Calculated properties

Crystal  Space group  Case  Method  Remark  Result
Zn₂AuPt₃  P4/mmm  -  r2SCAN  -  elastic constant C11 295 GPa; elastic constant C12 129 GPa; elastic constant C13 182 GPa; elastic constant C33 218 GPa; elastic constant C44 68.8 GPa; elastic constant C66 46.6 GPa
V₃NbO₁₀  P4̄m2  negative charge carriers (e⁻)  HSE06 + SOC  -  Seebeck coefficient α for a doping density of 1e+18/cm³ at 300 K -648 μV K⁻¹; Seebeck coefficient α for a doping density of 1e+19/cm³ at 300 K -450 μV K⁻¹; Seebeck coefficient α for a doping density of 1e+20/cm³ at 300 K -252 μV K⁻¹; Seebeck coefficient α for a doping density of 1e+21/cm³ at 300 K -70 μV K⁻¹
C₆H₆CoN₈O₄  C2/c  -  r2SCAN+rVV10  -  average Bader charge of Co 1.46 e; average Bader charge of C 1.06 e; average Bader charge of O -1.26 e; average Bader charge of N -0.46 e; average Bader charge of H 0.16 e
layered LiNbO₂(0001)/tetragonal TeO₂(101) interface  -  -  r2SCAN+rVV10  -  work per unit area to separate the interface into two free surfaces 1.34 J/m²; shortest nearest-neighbor distance across the interface 1.83 Å; interface dipole potential -1.86 eV
RuTi₂B₂  P4/mbm  -  r2SCAN  -  theoretical Eg 0.00 eV
ScCrO3  Pnma  -  r2SCAN  -  ρ_calc 4.85 g cm⁻³; E_hull (compound itself excluded from the hull) 22 meV per atom; cohesive energy per atom 6.34 eV atom⁻¹
InAl3N4  P3m1  +3% uniaxial strain along [0001]  r2SCAN  -  mean transverse strain ε_trans -0.599 %
Bi₃Ca₅O₁₂  P6̄2m  neutral calcium vacancy defect (9-fold site), 40-atom supercell  OFR2  -  average DOS within approximately ±0.4 eV of the Fermi level 0.021 states/eV per atom
WCr₄V₃  Im3̄m  -  r2SCAN  -  E_form 0.06 eV atom⁻¹
Ge₂Si₃C₂  R3m  -  GFN1-xTB (tight binding)  -  average DOS within approximately ±0.4 eV of the Fermi level 0.134 states/eV per atom
Cs2Ce2ScS6  C2/m  -  r2SCAN+rVV10  -  local magnetic moment on Ce 0.56 μ_B
CrO₂  Pnma  -  r2SCAN+U  -  real part of the dielectric function at 633 nm 0.82; absorptive part ε2 of the complex permittivity for 633 nm light 3.1
Pd(001) on top of rock salt-structured NaF(110)  -  -  r2SCAN+rVV10  this method failed a lab check: a work of adhesion's change between two substrates  reversible work per unit area to separate the interface into two free surfaces 0.72 J/m²; adhesion energy Wad (capped at twice the metal's surface energy) 0.72 J/m²; contact angle (CA) 131 deg
a-Be₀.₈Al₀.₂O₁.₁/Si interface  -  -  r2SCAN with hybrid band edges  a learned potential made the glass; this method failed its lab check  conduction band offset (Be₀.₈Al₀.₂O₁.₁ relative to Si) 2.09 eV; valence band offset (hole barrier) 4.794 eV
C₁₃H₁₁FeNO  P1̄  -  r2SCAN+rVV10  -  E_hull 240 meV per atom; cohesive energy per atom 5.15 eV atom⁻¹; ρ_calc 1.68 g cm⁻³
Ni₂SrGeP  I4mm  -  r2SCAN  -  Ni NQCC (absolute value) 5.95 MHz; highest-frequency Ni NQR line 3.21 MHz; EFG Vzz (Ge) 10.7 ×10²¹ V/m²; germanium electric field gradient (EFG) asymmetry parameter 0.00; Ge NQCC (absolute value) 50.6 MHz; highest-frequency Ge NQR line 8.43 MHz
RuMg₂LaSr  P4/mmm  -  r2SCAN  -  shortest La–Ru bond length 2.54 Å; shortest Mg–Ru bond length 2.69 Å; shortest Sr–Mg bond length 3.70 Å
Ti₅MgN₆  C2/m  -  r2SCAN  -  modulus of rigidity 201 GPa; Young's modulus E 485 GPa
CaPdZnGa  R3m  (11-20) surface, 8.7 Å film  HSE06  -  theoretical Eg 0.00 eV
Sn₂RuNiNb₂  I4̄2d  -  r2SCAN + SOC  The undoped crystal's own electrons and holes change the coefficient by 10 μV/K or more up to 10¹⁹ per cm³ at 600 K and up to 10²⁰ at 900 K, and the second set's often at heavier doping and lower temperature too. Those values, of which some even have their sign reversed, hang on the gap, and on giving electrons and holes the same relaxation time. HSE06 gives these bands a gap of 0.58 eV  intrinsic thermopower at 300 K with a scattering rate proportional to the density of states 454 μV K⁻¹; intrinsic thermopower at 600 K with a scattering rate proportional to the density of states 204 μV K⁻¹; intrinsic thermopower at 900 K with a scattering rate proportional to the density of states 63 μV K⁻¹
Nb₃TiCN₃  Pm3̄m  -  r2SCAN  -  lattice parameter along the a axis 4.393 Å; ρ_calc 7.455 g cm⁻³; avg. NN distance rNN 2.196 Å
Mg4TeSe2S  P-4m2  Tm on Mg's site, site 2g at 0 0.5 0.61  r2SCAN+rVV10 with HSE06 band edges  further charges may be stable  E_ZPL (hole capture, initial charge 0) 2.28 eV; reorganization energy for hole capture by the q = 0 defect 0.89 eV; mean phonon energy Eph for capture of a hole by the 0 charge state 28 meV; lower limit on the Huang–Rhys factor for hole capture by a center of charge 0 31.5; classical barrier for nonradiative hole capture in charge state 0 0.54 eV; PL band maximum ħω_max for radiative capture of a VBM hole in charge state 0 1.39 eV
GaBi₂₅O₃₉  P1  nickel-for-gallium substitution, at the chemical potential limit most favorable to the defect  r2SCAN with HSE06 band edges  -  E_form at the VBM (q = -3) 9.24 eV
Chevrel phase Mo₆NpSe₈  -  -  r2SCAN  -  barycentre of the filled part of the Se 4p band referenced to the Fermi energy -3.56 eV